Computed values

KPN2 (Fd-3m, No. 227) by DFT (PBEsol) → unit cell volume (Z = 8) 411.6 Å³
EuRbPO4 (Pnma, No. 62) by DFT (r2SCAN) → volume of the unit cell 410.8 Å³, number of formula units Z 4
CuPt-ordered Ga2PAs by PET-OMat-S (machine-learned potential) → unit cell volume (hexagonal axes) 267.6 Å³, number of atoms in the cell 12
Sn3Gd (P4/mmm, No. 123) by CHGNet 0.3.0 (machine-learned potential) → unit cell volume 105.0 Å³, number of atoms in the cell 4, volume per atom 26.26 Å³